C₂H₅ClN₄ (P2₁/c, No. 14) by r²SCAN+rVV10 shifted to the HSE06 gap => refractive index at 589 nm (at 41° from a) 1.58, refractive index at 589 nm (along b) 1.64, refractive index at 589 nm (at 45° from c) 1.78
chalcopyrite LiGaTe2 (I-42d) by r²SCAN+rVV10 shifted to the HSE06 gap => refractive index at 589 nm (across c) 2.86, refractive index at 589 nm (along c) 2.93
Y₂MgSnO₆ (yttrium magnesium tin oxide) (R3, No. 146) by r²SCAN shifted to the HSE06 gap => refractive index at 589 nm (across c) 1.94, refractive index at 589 nm (along c) 1.90
Fe₂VS₄ (iron vanadium sulfide) (Cm, No. 8) by r²SCAN shifted to the HSE06 gap => refractive index at 589 nm (nearly perpendicular to the bc plane) 3.13, refractive index at 589 nm (along b) 3.75, refractive index at 589 nm (at 4° from c) 4.41
KNaFeO₃ (potassium sodium iron oxide) (C2/c, No. 15) by r²SCAN+U shifted to the HSE06 gap => refractive index at 589 nm (at 30° from a) 1.87, refractive index at 589 nm (along b) 2.23, refractive index at 589 nm (at 22° from c) 2.42
(NH₄)₂Zn₅(HPO₃)₆·4H₂O (P-1, No. 2) by r²SCAN+rVV10 shifted to the HSE06 gap => refractive index at 589 nm (at 31° from a) 1.56, refractive index at 589 nm (at 40° from b) 1.58, refractive index at 589 nm (at 24° from c) 1.58
Na₃La₂NdTe₆ (sodium lanthanum neodymium telluride) (C2/m, No. 12) by r²SCAN+rVV10 shifted to the HSE06 gap => refractive index at 589 nm (perpendicular to the ab plane) 2.79, refractive index at 589 nm (along b) 3.03, refractive index at 589 nm (along a) 3.03
CrRuP (chromium ruthenium phosphide) (Pnma, No. 62) by r²SCAN shifted to the HSE06 gap => refractive index at 589 nm (along a) 4.62, refractive index at 589 nm (along b) 4.71, refractive index at 589 nm (along c) 5.18
Cs₇Fe₄S₈ (cesium iron sulfide) (Cc, No. 9) by r²SCAN+rVV10 shifted to the HSE06 gap => refractive index at 589 nm (at 17° from a) 2.36, refractive index at 589 nm (along b) 2.38, refractive index at 589 nm (at 45° from c) 2.41
CdRhTeO₆ (P-31c, No. 163) by r²SCAN shifted to the HSE06 gap => refractive index at 589 nm (across c) 2.12, refractive index at 589 nm (along c) 1.43
Sb2AsP (Cm) by r²SCAN+rVV10 shifted to the HSE06 gap => refractive index at 589 nm (at 6° from a) 4.27, refractive index at 589 nm (nearly perpendicular to the ab plane) 4.92, refractive index at 589 nm (along b) 5.87
K₂CdSnBr₆ (potassium cadmium tin bromide) (R3, No. 146) by r²SCAN+rVV10 shifted to the HSE06 gap => refractive index at 589 nm (across c) 2.15, refractive index at 589 nm (along c) 2.13
K2CePuO4 (P2/m) by r²SCAN+U shifted to the HSE06 gap => refractive index at 589 nm (nearly perpendicular to the ab plane) 1.90, refractive index at 589 nm (at 5° from a) 2.16, refractive index at 589 nm (along b) 2.20
MgMn₂(BO₃)₂ (R3, No. 146) by r²SCAN+U shifted to the HSE06 gap => refractive index at 589 nm (across c) 1.80, refractive index at 589 nm (along c) 1.74
BiSbTeSe₂ (R3m, No. 160) by r²SCAN+rVV10 shifted to the HSE06 gap => refractive index at 589 nm (across c) 6.45, refractive index at 589 nm (along c) 5.50
ScAlSe₃ (scandium aluminum selenide) (Ama2, No. 40) by r²SCAN+rVV10 shifted to the HSE06 gap => refractive index at 589 nm (along a) 2.76, refractive index at 589 nm (along b) 2.55, refractive index at 589 nm (along c) 2.74
TlAgBeF₄ (thallium silver beryllium fluoride) (P2₁/m, No. 11) by r²SCAN shifted to the HSE06 gap => refractive index at 589 nm (at 32° from a) 1.76, refractive index at 589 nm (along b) 1.79, refractive index at 589 nm (at 24° from c) 1.80
C₃₂H₃₀N₁₀O₄S₂ (P-1, No. 2) by r²SCAN+rVV10 shifted to the HSE06 gap => refractive index at 589 nm (at 32° from b) 1.74, refractive index at 589 nm (at 40° from c) 1.88, refractive index at 589 nm (at 45° from a) 2.11
C₂₁H₁₆NOP (P-1, No. 2) by r²SCAN+rVV10 shifted to the HSE06 gap => refractive index at 589 nm (at 54° from c) 1.81, refractive index at 589 nm (at 36° from a) 1.89, refractive index at 589 nm (at 46° from b) 2.14
Mg2MnWO6 (P21/c) by r²SCAN+U shifted to the HSE06 gap => refractive index at 589 nm (nearly perpendicular to the ab plane) 2.22, refractive index at 589 nm (at 9° from a) 2.32, refractive index at 589 nm (along b) 2.34
C₁₃H₆S₁₂ (P-1, No. 2) by r²SCAN+rVV10 shifted to the HSE06 gap => refractive index at 589 nm (at 36° from b) 1.88, refractive index at 589 nm (at 11° from a) 2.49, refractive index at 589 nm (at 41° from c) 2.69
LaAuO (R-3m) by r²SCAN shifted to the HSE06 gap => refractive index at 589 nm (across c) 3.61, refractive index at 589 nm (along c) 4.12
C6H12K2MnN8O16 (P-1) by r²SCAN+U+rVV10 shifted to the HSE06 gap => refractive index at 589 nm (at 37° from a) 1.49, refractive index at 589 nm (perpendicular to the ac plane) 1.95, refractive index at 589 nm (at 48° from c) 2.28
KSrCuH₄ (potassium strontium copper hydride) (P2₁/m, No. 11) by r²SCAN shifted to the HSE06 gap => refractive index at 589 nm (nearly perpendicular to the ab plane) 1.91, refractive index at 589 nm (along b) 1.95, refractive index at 589 nm (at 5° from a) 1.97